Simulation summary

Within r2SCAN meta-GGA, CuErS₃Sr [Cmcm, No. 63] (remark: 4f levels left out) is found to have an energy above the convex hull of 0.0 meV atom⁻¹ and a theoretical density of 5.36 g/cm³. CoO₁₄S₂Sm₂Te₂ [P-1, No. 2] was studied in r2SCAN+U (remark: 4f levels left out), where its energy above the convex hull equals 0.0 meV atom⁻¹, its theoretical density equals 5.05 g/cm³, its net moment of the non-4f electrons equals 3 μB per formula unit and its formation energy with SOC equals -2.128 eV atom⁻¹. Within r2SCAN meta-GGA, TlBiF4 [P21/m] is found to have an energy above the convex hull of 0.0 meV atom⁻¹, a cohesive energy of the solid of 3.70 eV atom⁻¹, a theoretical density of 8.29 g/cm³ and a formation energy with SOC of -2.257 eV atom⁻¹. Within r2SCAN meta-GGA, Cr₂H₁₂Ra₃ [P-3m1, No. 164] is found to have an energy above the convex hull of 0.0 meV atom⁻¹, a cohesive energy of the solid of 2.71 eV atom⁻¹, a theoretical density of 5.17 g/cm³ and a formation energy with SOC of -0.390 eV atom⁻¹. C₁₀H₈Cl₂CoN₂ [P-1, No. 2] was studied in r2SCAN+rVV10, where its energy above the convex hull equals 216 meV atom⁻¹, its cohesive energy of the solid equals 5.07 eV atom⁻¹ and its theoretical density equals 1.88 g/cm³. Within r2SCAN+U, F₈MoNa₂Y [P2/m, No. 10] is found to have an energy above the convex hull of 60 meV atom⁻¹ and a theoretical density of 4.11 g/cm³. Within r2SCAN meta-GGA, CaMgSr₂ [I4/mmm, No. 139] is found to have an energy above the convex hull of 43 meV atom⁻¹, a cohesive energy of the solid of 1.86 eV atom⁻¹ and a theoretical density of 2.28 g/cm³. C₁₅H₁₁ClO₂ [P-1, No. 2] was studied in r2SCAN+rVV10, where its energy above the convex hull equals 230 meV atom⁻¹, its cohesive energy of the solid equals 5.23 eV atom⁻¹ and its theoretical density equals 1.56 g/cm³.